DFT results

Calculations on monoclinic Sr₃Mg₇Ga₄ (C2/m) with DFT-r2SCAN yield an average QTAIM charge of Sr of 1.28 e, an average QTAIM charge of Mg of 1.07 e and an average QTAIM charge of Ga of -2.83 e.
With DFT-r2SCAN, we obtain for orthorhombic Ti₃CN₂ (Immm) an average QTAIM charge of Ti of 1.84 e, an average QTAIM charge of C of -1.93 e and an average QTAIM charge of N of -1.79 e.
With r2SCAN+U, we obtain for YUO4 (R-3m) an average QTAIM charge of Y of 2.28 e, an average QTAIM charge of U of 2.87 e and an average QTAIM charge of O of -1.29 e.
Calculations on rhombohedral HgSn₂I₄ (R3̄m) with r2SCAN+rVV10 yield an average QTAIM charge of Hg of -0.01 e, an average QTAIM charge of Sn of 0.95 e and an average QTAIM charge of I of -0.47 e.
Calculations on tetragonal NiRu₄Ir₄ (I4/mmm) with DFT-r2SCAN yield an average QTAIM charge of Ni of 0.20 e, an average QTAIM charge of Ru of 0.21 e and an average QTAIM charge of Ir of -0.26 e.
With r2SCAN+rVV10, we obtain for rhombohedral Ca₃YSc₃Te₈ (R3̄m) an average QTAIM charge of Ca of 1.43 e, an average QTAIM charge of Y of 1.81 e, an average QTAIM charge of Sc of 1.63 e and an average QTAIM charge of Te of -1.37 e.
With DFT-r2SCAN, we obtain for monoclinic Ag₈Zn₂Al (C2/m) an average QTAIM charge of Ag of -0.21 e, an average QTAIM charge of Zn of 0.30 e and an average QTAIM charge of Al of 1.05 e.
With DFT-r2SCAN, we obtain for orthorhombic ThTl (Pbcm) an average QTAIM charge of Th of 1.24 e and an average QTAIM charge of Tl of -1.24 e.
With DFT-r2SCAN, we obtain for monoclinic AgGeTeO₆ (C2/c) an average QTAIM charge of Ag of 1.16 e, an average QTAIM charge of Ge of 2.54 e, an average QTAIM charge of Te of 3.41 e and an average QTAIM charge of O of -1.18 e.
Calculations on triclinic NaIBr₃ (P1̄) with r2SCAN+rVV10 yield an average QTAIM charge of Na of 0.89 e, an average QTAIM charge of I of 0.30 e and an average QTAIM charge of Br of -0.39 e.
With r2SCAN+U, we obtain for monoclinic K₂NaNpF₆ (P2₁/c) an average QTAIM charge of K of 0.89 e, an average QTAIM charge of Na of 0.91 e, an average QTAIM charge of Np of 2.29 e and an average QTAIM charge of F of -0.83 e.
With r2SCAN+rVV10, we obtain for triclinic C₁₈H₂₆N₆O₁₀ (P1̄) an average QTAIM charge of C of 0.63 e, an average QTAIM charge of H of 0.24 e, an average QTAIM charge of O of -1.24 e and an average QTAIM charge of N of -0.87 e.
Calculations on Ni2HfSe3 (P21/m) with r2SCAN+rVV10 yield an average QTAIM charge of Ni of 0.15 e, an average QTAIM charge of Hf of 1.88 e and an average QTAIM charge of Se of -0.72 e.
With r2SCAN+U, we obtain for cubic Ba₂MnScO₆ (Fm3̄m) an average QTAIM charge of Ba of 1.57 e, an average QTAIM charge of Mn of 2.02 e, an average QTAIM charge of Sc of 2.07 e and an average QTAIM charge of O of -1.21 e.
With DFT-r2SCAN, we obtain for trigonal YMgCo₂Ge₂ (P3̄m1) an average QTAIM charge of Y of 1.71 e, an average QTAIM charge of Mg of 1.60 e, an average QTAIM charge of Co of -0.62 e and an average QTAIM charge of Ge of -1.03 e.
With r2SCAN+rVV10, we obtain for monoclinic CuPtTe₄ (P2/m) an average QTAIM charge of Cu of 0.21 e, an average QTAIM charge of Pt of -0.44 e and an average QTAIM charge of Te of 0.06 e.
With DFT-r2SCAN, we obtain for cubic Sc₂RuAu (Fm3̄m) an average QTAIM charge of Sc of 1.58 e, an average QTAIM charge of Ru of -1.50 e and an average QTAIM charge of Au of -1.66 e.
With DFT-r2SCAN, we obtain for trigonal Y₃Se₂S (P3̄m1) an average QTAIM charge of Y of 1.70 e, an average QTAIM charge of Se of -1.65 e and an average QTAIM charge of S of -1.79 e.
With r2SCAN+rVV10, we obtain for monoclinic Li₃YAc₂Se₆ (C2/m) an average QTAIM charge of Li of 0.90 e, an average QTAIM charge of Y of 1.97 e, an average QTAIM charge of Ac of 1.98 e and an average QTAIM charge of Se of -1.44 e.
Calculations on orthorhombic ErOsB₂ (Pnma) with DFT-r2SCAN yield an average QTAIM charge of Er of 1.61 e, an average QTAIM charge of Os of -0.55 e and an average QTAIM charge of B of -0.53 e.
Calculations on trigonal C₇H₁₀Cl₃NO₄ (P3₁) with r2SCAN+rVV10 yield an average QTAIM charge of C of 0.65 e, an average QTAIM charge of H of 0.21 e, an average QTAIM charge of O of -1.25 e, an average QTAIM charge of N of -1.09 e and an average QTAIM charge of Cl of -0.18 e.
With r2SCAN+rVV10, we obtain for monoclinic PuH₂Cl₆ (C2/c) an average QTAIM charge of Pu of 2.24 e, an average QTAIM charge of H of 0.35 e and an average QTAIM charge of Cl of -0.49 e.
Calculations on triclinic C₁₅H₁₅NO₅ (P1̄) with r2SCAN+rVV10 yield an average QTAIM charge of C of 0.28 e, an average QTAIM charge of H of 0.23 e, an average QTAIM charge of O of -1.24 e and an average QTAIM charge of N of -1.37 e.
With DFT-r2SCAN, we obtain for La2Pt6AlGe (C2/m) an average QTAIM charge of La of 1.77 e, an average QTAIM charge of Pt of -1.01 e, an average QTAIM charge of Al of 2.07 e and an average QTAIM charge of Ge of 0.48 e.
With r2SCAN+rVV10, we obtain for triclinic C₁₂H₁₄N₂O₅ (P1̄) an average QTAIM charge of C of 0.49 e, an average QTAIM charge of H of 0.22 e, an average QTAIM charge of O of -1.26 e and an average QTAIM charge of N of -1.34 e.
With DFT-r2SCAN, we obtain for hexagonal Zr₃PtAu₂Al₃ (P6̄2m) an average QTAIM charge of Zr of 1.69 e, an average QTAIM charge of Pt of -3.84 e, an average QTAIM charge of Au of -2.96 e and an average QTAIM charge of Al of 1.56 e.
Calculations on orthorhombic Cu₂CoGeSe₄ (Pmn2₁) with DFT-r2SCAN yield an average QTAIM charge of Cu of 0.43 e, an average QTAIM charge of Co of 0.78 e, an average QTAIM charge of Ge of 0.96 e and an average QTAIM charge of Se of -0.65 e.
Calculations on monoclinic EuBiO₂(NO₃) (Cm) with DFT-r2SCAN yield an average QTAIM charge of Eu of 1.85 e, an average QTAIM charge of Bi of 1.88 e, an average QTAIM charge of N of 0.82 e and an average QTAIM charge of O of -0.91 e.
Calculations on tetragonal Sn₄GeTe₅ (I4) with r2SCAN+rVV10 yield an average QTAIM charge of Sn of 0.68 e, an average QTAIM charge of Ge of 0.43 e and an average QTAIM charge of Te of -0.63 e.
Calculations on orthorhombic Mg₅Pd₂Sn₂ (Cmce) with DFT-r2SCAN yield an average QTAIM charge of Mg of 1.49 e, an average QTAIM charge of Pd of -2.49 e and an average QTAIM charge of Sn of -1.25 e.
Calculations on cubic Na₆O(PO₄)Cl (F4̄3m) with DFT-r2SCAN yield an average QTAIM charge of Na of 0.87 e, an average QTAIM charge of P of 3.85 e, an average QTAIM charge of O of -1.62 e and an average QTAIM charge of Cl of -0.92 e.
With DFT-r2SCAN, we obtain for Zn3GaRhO6 (R3m) an average QTAIM charge of Zn of 1.30 e, an average QTAIM charge of Ga of 1.99 e, an average QTAIM charge of Rh of 1.35 e and an average QTAIM charge of O of -1.21 e.